- monoclinic Cu2HfSe2Te [C2/m]: HSE06 cell volume 564.8 Å³, number of atoms in the cell 24, volume per atom 23.53 Å³
- rhombohedral BrNSrZn [R-3m]: LDA unit cell volume (hexagonal axes, Z = 6) 423.8 Å³
- A15 Mo3Pt [Pm-3n]: r2SCAN volume of the conventional unit cell 123.8 Å³, number of formula units Z 2, volume per atom 15.48 Å³
- Cs4CdNi3F12 [R-3m]: r2SCAN+U cell volume V (hexagonal axes) 1001 Å³, number of formula units Z 3
- HgB2C8N8 [P-3m1]: r2SCAN+D3(BJ) volume of the conventional unit cell (19 atoms) 312.0 Å³, volume per atom 16.42 Å³
- monoclinic As2BaFe [P21/m]: PBE conventional cell volume (Z = 2) 191.9 Å³
- RhNbO4 [I41md]: r2SCAN volume of the unit cell 269.0 Å³, number of atoms in the cell 24
- orthorhombic As3CaRh5 [Cmcm]: r2SCAN+rVV10 unit cell volume 608.4 Å³, number of formula units Z 4, volume per atom 16.90 Å³
- tetragonal Ba6O10SiSn [I-42m]: r2SCAN conventional cell volume 634.7 Å³, number of atoms in the cell 36
- hexagonal Bi4IKO6 [P6/mmm]: r2SCAN volume of the unit cell (12 atoms) 309.8 Å³
- β-BFe: vdW-DF-cx unit-cell volume (8 atoms) 62.48 Å³, volume per atom 7.810 Å³
- monoclinic BiDyK2S4 [P2/m]: r2SCAN+rVV10 cell volume 208.7 Å³, number of formula units Z 1
- Sr2RuFeO6 [Fm-3m]: AM05 (remark: doubtful) unit-cell volume 468.3 Å³, number of atoms in the cell 40
- trigonal NbTa2 [P-3m1]: PBEsol volume of the unit cell 54.48 Å³, number of formula units Z 1
- spinel MgSc2Se4 [Fd-3m]: PET-OMat-S (machine-learned potential) volume of the conventional unit cell 1420 Å³, number of formula units Z 8
- rhombohedral O6Sc3V [R3]: MACE-MPA-0 (machine-learned potential) cell volume V (hexagonal axes) 349.4 Å³, number of atoms in the cell 30
- trigonal Hg2SSe [P3m1]: PET-OMAD-S (machine-learned potential) cell volume V 108.1 Å³, number of atoms in the cell 4
- CrB-type BV: r2SCAN unit-cell volume 71.73 Å³, number of formula units Z 4, volume per atom 8.967 Å³
- orthorhombic Au2P2Pb [Cmcm]: PET-OMAD-S (machine-learned potential) unit cell volume (20 atoms) 412.7 Å³
- Na3As-type AsRb3 [P63/mmc]: r2SCAN unit cell volume (8 atoms) 344.1 Å³, volume per atom 43.01 Å³
- fluorite-type CoSi2 [Fm-3m]: r2SCAN volume of the conventional unit cell 150.4 Å³, number of formula units Z 4, volume per atom 12.53 Å³
- orthorhombic Cd3HgTe4 [Fmm2]: HSE06 cell volume (32 atoms) 1131 Å³, volume per atom 35.34 Å³
- trigonal In2NP [P3m1]: r2SCAN unit cell volume 81.55 Å³, number of formula units Z 1
- Nb5W [Cmmm]: r2SCAN unit cell volume (Z = 2) 211.1 Å³, volume per atom 17.59 Å³